Simulation summary

Crystal & Space group & Case & Method & Remark & Formation energy of a close antisite pair [eV] \\
\hline
cubic U$_3$Ni$_3$Sn$_4$ & I-43d & tin–uranium anti-site defect pair, charge: 0 & r2SCAN & - & 2.48 \\
orthorhombic Na$_2$ZnS$_2$ & Ibam & sodium–zinc anti-site defect pair, charge: 0 & r2SCAN & - & 1.66 \\
hexagonal TiPdGe & P-62m & palladium–titanium anti-site defect pair, charge: 0 & r2SCAN & - & 1.43 \\
rhombohedral Ba$_8$As$_4$Br$_3$Cl & R-3m & arsenic–barium anti-site defect pair, charge: 0 & r2SCAN+rVV10 & ends as another defect, in which an exchanged atom lies far from the site that it was given & 8.08 \\
trigonal Ni$_2$In$_3$ & P-3m1 & indium–nickel anti-site defect pair, charge: 0 & r2SCAN & - & 2.18 \\
tetragonal Zn$_2$SnGeAs$_4$ & I-4 & germanium–tin anti-site defect pair, charge: 0 & r2SCAN & - & 0.03 \\
tetragonal CaRu$_4$Sn$_6$ & I-42m & ruthenium–tin anti-site defect pair, charge: 0 & r2SCAN & - & 2.12 \\
rhombohedral PbSnTe$_2$ & R-3m & lead–tin anti-site defect pair, charge: 0 & r2SCAN+rVV10 & - & 0.01 \\
monoclinic Sc$_4$MgO & C2/c & magnesium–scandium anti-site defect pair, charge: 0 & r2SCAN & - & 0.12 \\
low-temperature Ru$_2$Ge$_3$ & - & germanium–ruthenium anti-site defect pair, charge: 0 & r2SCAN & - & 4.56 \\